First-principles data

PBEsol run on Ba4MgSe5 (barium magnesium selenide) in R-3m finished: cell volume (hexagonal axes) = 953.5 Å³, number of formula units Z = 3
vdW-DF-C09 run on Ge2SbScSe5 in P3m1 finished: unit cell volume (Z = 1) = 216.7 Å³
r2SCAN run on YIn3N4 in P-43m finished: volume of the conventional unit cell = 129.9 Å³, number of atoms in the cell = 8
HSE06 run on Ti2S3 in R-3 finished: unit cell volume (hexagonal axes) = 521.1 Å³, number of atoms in the cell = 30
PET-OMAD-S+D3(BJ) (machine-learned potential) run on Hg2Cd2STe3 in Pm finished: cell volume V = 245.8 Å³, number of formula units Z = 1, volume per atom = 30.73 Å³
HISS run on Ag2CaSiSe2S2 in C2 finished: unit cell volume (16 atoms) = 368.6 Å³
PBEsol run on Sr2CaP2O8 in R-3m finished: unit cell volume (hexagonal axes) = 479.2 Å³, number of atoms in the cell = 39
PBEsol run on Ba2TiTaO6 in P4/mmm finished: volume of the unit cell = 132.0 Å³, number of atoms in the cell = 10
r2SCAN run on MoCuAl intermetallic in P4/nmm finished: unit cell volume (6 atoms) = 84.15 Å³
r2SCAN+rVV10 run on Cd3TeO5 in P21/c finished: volume of the conventional unit cell = 510.5 Å³, number of atoms in the cell = 36
PBEsol run on GaIn2SbAs2 in P3m1 finished: conventional cell volume (Z = 1) = 170.7 Å³
r2SCAN run on Ca2FeMoO6 (calcium iron molybdenum oxide) in P21/c finished: volume of the unit cell (20 atoms) = 228.8 Å³, volume per atom = 11.44 Å³
r2SCANh run on PbF2 (lead fluoride) in P-62m finished: volume of the unit cell = 139.0 Å³, number of atoms in the cell = 9, volume per atom = 15.44 Å³
rVV10 run on HfRuI2Br4 in C2/m finished: unit cell volume = 500.8 Å³, number of atoms in the cell = 16
PET-OMAD-S (machine-learned potential) run on PdSn intermetallic in P63/mmc finished: cell volume V (Z = 2) = 78.86 Å³
r2SCAN run on Ga2Li2SiS6 in Cc finished: unit cell volume = 913.4 Å³, number of atoms in the cell = 44, volume per atom = 20.76 Å³
PET-OMat-S (machine-learned potential) run on L12 Cu3Al finished: cell volume V = 49.66 Å³, number of formula units Z = 1, volume per atom = 12.42 Å³
r2SCAN run on AcAg3Sc4O12 (actinium silver scandium oxide) in Im-3 finished: unit cell volume = 487.2 Å³, number of atoms in the cell = 40, volume per atom = 12.18 Å³
PBEsol run on Li2NbVF6 (lithium niobium vanadium fluoride) in R3 (remark: doubtful) finished: cell volume (hexagonal axes, 30 atoms) = 306.8 Å³
r2SCAN run on CoRhIr4 intermetallic in Pmmn finished: volume of the conventional unit cell = 163.8 Å³, number of atoms in the cell = 12
PBEsol run on TiZr4O10 (titanium zirconium oxide) in I4/mmm finished: unit cell volume = 315.6 Å³, number of formula units Z = 2
PET-OMat-S (machine-learned potential) run on SiCP2 in P21 finished: cell volume V = 232.5 Å³, number of formula units Z = 4, volume per atom = 14.53 Å³
r2SCAN run on CuAu4Ga in Cmmm finished: volume of the conventional unit cell (Z = 2) = 193.2 Å³
r2SCAN+D3(BJ) run on In5GaSe6 (indium gallium selenide) in Cm finished: cell volume V = 689.1 Å³, number of atoms in the cell = 24